First-principles data

At the r2SCAN+U level, Cs3Mo6O2(PO4)2(P2O7)4 (P-1) (remark: metallic, and in good metals electrons carry most of the heat) shows a B/G of 1.29, a longitudinal acoustic velocity of 5.14 km s⁻¹, a transverse speed of sound of 3.17 km s⁻¹, an average sound velocity of 3.50 km s⁻¹, a Debye temp. of 423 K and a theoretical minimum κL of 1.1 W m-1 K-1. According to r2SCAN+rVV10, C14H8N2O2 (P21/c) has a B/G of 2.04, a longitudinal acoustic velocity of 3.64 km s⁻¹, a transverse speed of sound of 1.98 km s⁻¹, an average sound velocity of 2.21 km s⁻¹, a Debye temp. of 308 K and a theoretical minimum κL of 0.93 W m-1 K-1.